{"compound": "Ba5Pt2Ag", "space_group": "I4/mcm", "method": "r2SCAN", "electronic density of states at the Fermi level N(EF) [per eV per atom]": 0.64}
{"compound": "CeAcB12", "space_group": "P4/mmm", "method": "r2SCAN", "n(Ac 5f) per atom summed over filled states": 0.5, "occupied Ac 5f band center relative to the Fermi level [eV]": -4.59, "n(B 2p) per atom summed over filled states": 2.4, "occupied B 2p band center relative to the Fermi level [eV]": -5.83}
{"compound": "BePb3S4", "space_group": "C2/m, monoclinic", "method": "GAM", "volume [Å^3/atom]": 29}
{"compound": "Bi2Cr3O8", "space_group": "P63mc, hexagonal", "method": "r²SCAN+U", "Drude plasma energy ħΩ_p [eV]": 0.47, "Fermi velocity vF (rms) [×10⁵ m/s]": 0.90, "resistivity–mean free path product (ρλ) [×10⁻¹⁶ Ω m²]": 217, "min. plasma freq. [eV]": 0.24, "maximum plasma frequency [eV]": 0.55, "electrical resistivity times electron mean free path (ρ·λ) for transport along the best axis [×10⁻¹⁶ Ω m²]": 162}
{"compound": "SrMg2(PO4)2", "space_group": "P-3, trigonal", "method": "r2SCAN", "net magnetic moment μ [μB/atom]": 0.0}
{"compound": "L21 TiNi2Sn(110) surface", "system": "4.3 Å slab", "method": "HSE06", "workfunction [eV]": 4.4}
{"compound": "NaPmMgBr6", "space_group": "P-31c, trigonal", "method": "r²SCAN+rVV10", "electron effective mass [mₑ]": 2.30}
{"compound": "NiAs-type IrSn", "space_group": "P63/mmc, hexagonal", "method": "LDA", "electronic DOS in a window of about ±0.4 eV centered on the Fermi energy [states/eV per atom]": 0.444}
{"compound": "Sr6SnO8", "space_group": "Fm-3m, cubic", "system": "point defect Li(Sr)", "method": "r²SCAN with HSE06 band edges", "remark": "further charges may be stable", "zero-phonon line energy E_ZPL for capture of an electron by the defect with charge 0 [eV]": 2.73, "lattice reorganization energy λ (e⁻ capture, initial q = 0) [eV]": 1.13, "avg. phonon energy (e⁻ capture at q = 0) [meV]": 44, "lower bound on the electron–phonon coupling strength (Huang–Rhys S) for electron capture at defect charge 0": 25.7, "classical barrier for nonradiative electron capture in the 0 charge state [eV]": 0.57, "photoluminescence peak energy for radiative recombination of a conduction-band electron with the defect in charge state 0 [eV]": 1.60}
{"compound": "CuScSnSe3", "space_group": "Pnma, orthorhombic", "method": "r2SCAN", "n(Cu 3d) per atom summed over filled states": 9.7, "occupied Cu 3d band center relative to the valence band maximum [eV]": -1.99, "n(Sc 3d) per atom summed over filled states": 1.7, "n(Sn 5s) per atom summed over filled states": 1.9, "occupied Sn 5s band center relative to the valence band maximum [eV]": -5.69, "n(Sn 5p) per atom summed over filled states": 1.7}
{"compound": "Nb2TaVSi4Sb4", "space_group": "I4mm, tetragonal", "method": "r2SCAN", "E_form [eV/atom]": -0.4}
{"compound": "Mg5PtAu4", "space_group": "P4/mmm", "method": "r2SCAN", "modulus of rigidity [GPa]": 28.2, "Young's modulus E [GPa]": 77.3, "negative ratio of transverse to axial strain": 0.37, "density [g/cm³]": 10.7, "B [GPa]": 98.9, "universal elastic anisotropy index": 7.1}